Compound; Space group; Functional; Result
NbWMo; P3m1; r²SCAN; "orbital-resolved DOS at E_F for Nb 4d (eV⁻¹ per Nb atom) 0.40; orbital-resolved DOS at E_F for W 5d (eV⁻¹ per W atom) 0.33; orbital-resolved DOS at E_F for Mo 4d (eV⁻¹ per Mo atom) 0.34"
FeNi2Zn; Cmmm; r²SCAN; "orbital-resolved DOS at E_F for Fe 3d (eV⁻¹ per Fe atom) 0.64; orbital-resolved DOS at E_F for Ni 3d (eV⁻¹ per Ni atom) 0.35; orbital-resolved DOS at E_F for Zn 3d (eV⁻¹ per Zn atom) 0.009"
CaRh3ZnGa; P-6m2; r²SCAN; "orbital-resolved DOS at E_F for Ca 3d (eV⁻¹ per Ca atom) 0.18; orbital-resolved DOS at E_F for Rh 4d (eV⁻¹ per Rh atom) 0.63; orbital-resolved DOS at E_F for Zn 3d (eV⁻¹ per Zn atom) 0.020; orbital-resolved DOS at E_F for Ga 4s (eV⁻¹ per Ga atom) 0.10; orbital-resolved DOS at E_F for Ga 4p (eV⁻¹ per Ga atom) 0.25"
BaTi2As2; I4/mmm; r²SCAN; "orbital-resolved DOS at E_F for Ba 5d (eV⁻¹ per Ba atom) 0.39; orbital-resolved DOS at E_F for Ti 3d (eV⁻¹ per Ti atom) 1.59; orbital-resolved DOS at E_F for As 4s (eV⁻¹ per As atom) 0.009; orbital-resolved DOS at E_F for As 4p (eV⁻¹ per As atom) 0.11"
Y2RhSn; P4/mmm; r²SCAN; "orbital-resolved DOS at E_F for Y 4d (eV⁻¹ per Y atom) 0.52; orbital-resolved DOS at E_F for Rh 4d (eV⁻¹ per Rh atom) 0.59; orbital-resolved DOS at E_F for Sn 5s (eV⁻¹ per Sn atom) 0.033; orbital-resolved DOS at E_F for Sn 5p (eV⁻¹ per Sn atom) 0.27"
RbPa3S6; P21/m; r2SCAN+rVV10; "orbital-resolved DOS at E_F for Pa 6d (eV⁻¹ per Pa atom) 0.23; orbital-resolved DOS at E_F for Pa 5f (eV⁻¹ per Pa atom) 1.55; orbital-resolved DOS at E_F for S 3p (eV⁻¹ per S atom) 0.033"
Y2IrPd; P4/mmm; r²SCAN; "orbital-resolved DOS at E_F for Y 4d (eV⁻¹ per Y atom) 0.48; orbital-resolved DOS at E_F for Ir 5d (eV⁻¹ per Ir atom) 0.85; orbital-resolved DOS at E_F for Pd 4d (eV⁻¹ per Pd atom) 0.15"
Hf2IrPt5; Pbam; r²SCAN; "orbital-resolved DOS at E_F for Hf 5d (eV⁻¹ per Hf atom) 0.086; orbital-resolved DOS at E_F for Ir 5d (eV⁻¹ per Ir atom) 0.79; orbital-resolved DOS at E_F for Pt 5d (eV⁻¹ per Pt atom) 0.42"